Simulation summary

DFT (r2SCAN) gives CaBiO3 (R3) (at 300 K) a frequency below which phonons contribute 50% of κ_L of 43 1/cm and a frequency below which phonons contribute 90% of κ_L of 156 1/cm.
DFT (r2SCAN) gives Zr3O3N2 (Cmc21) (at 600 K) a frequency below which phonons contribute 50% of κ_L of 72 1/cm and a frequency below which phonons contribute 90% of κ_L of 244 1/cm.